Simulation summary

ordered ZnSe₀.₂S₀.₈ (I4̄m2), temperature: 300, mass of: Se, mass: 32.1
functional: Boltzmann equation in r2SCAN, with Se's mass set to 32.1
off-diagonal share of the phonon thermal conductivity at 300 K from r2SCAN Boltzmann transport with one atomic species assigned a different mass: 1.14 %
4-phonon to total scattering rate ratio τ_4ph⁻¹/τ_tot⁻¹ for heat-carrying modes with one element's mass rescaled (phonon BTE, r2SCAN, 300 K): 21.0 %
phonon MFP at 50% κ_L accumulation at 300 K from the r2SCAN BTE with the atomic mass of one element modified: 280.0 nm
r2SCAN phonon thermal conductivity in the a direction at 300 K from Boltzmann transport theory with one element's mass artificially altered: 29.49 W/mK
κ_L along b at 300 K (r2SCAN, phonon BTE, modified mass for one element): 29.49 W/mK
r²SCAN Boltzmann transport lattice thermal conductivity κ_lat along c at 300 K with an artificial mass for one element: 24.29 W/mK

Fr₃PdF₇ (P4/mbm)
functional: DFT-r2SCAN
per-atom electron population of the occupied Pd(4d) states: 7.5
barycentre of the filled part of the Pd 4d band referenced to the valence band edge E_v: -4.06 eV
per-atom electron population of the occupied F(2p) states: 5.6
barycentre of the filled part of the F 2p band referenced to the valence band edge E_v: -2.88 eV

film of ScZn₁₂ on AlP(110)
functional: r2SCAN with HSE06 band edges
remark: this method failed its lab check
electron injection barrier: 0.59 eV
hole injection barrier: 1.66 eV

RbLu(SO4)2 (P2/c), electrons
functional: HSE06+SOC
Seebeck coefficient S at T = 600 K and doping concentration 1e+18 cm⁻³: -496 μV/K
Seebeck coefficient S at T = 600 K and doping concentration 1e+19 cm⁻³: -300 μV/K
Seebeck coefficient S at T = 600 K and doping concentration 1e+20 cm⁻³: -114 μV/K
Seebeck coefficient S at T = 600 K and doping concentration 1e+21 cm⁻³: -21 μV/K

TaAl₂ (P6/mmm)
functional: DFT-HSE06
volume per atom: 16 Å^3/atom

Cd3TeS2 (Fdd2), (100) surface, ending in Cd over CdTeS2, from the bulk band edges
functional: r2SCAN+rVV10
surface ionization potential: 5.9 eV

CuSeO₃ (Pbca)
functional: DFT-r2SCAN
CBM effective mass: 4.60 m_0

ordered In₀.₈Al₀.₂P₀.₆Sb₀.₂As₀.₂ (Cc), P1 order with 100% unlike pairs
functional: DFT-r2SCAN
volume per atom: 27 Å^3/atom

KRhSe₂ (R3̄m)
functional: PET-OMAD-S (machine-learned potential)
min. optical phonon freq. at Γ (imag. as negative): 100.7 1/cm

NiCu₃Mg₂ (P3̄m1)
functional: DFT-HSE06
min. optical phonon freq. at Γ (imag. as negative): 49.69 1/cm

CH₆F₆N₃P (R3̄m)
functional: r2SCAN+D4
calculated smallest valence-to-conduction band gap at the same k-point: 6.092 eV

ordered Cs₀.₅Li₁.₅Te (C2/m)
functional: DFT-r2SCAN
density: 3.70 g/cm^3
decomposition energy (negative if stable): 17 meV per atom
cohesive energy of the solid: 2.87 eV per atom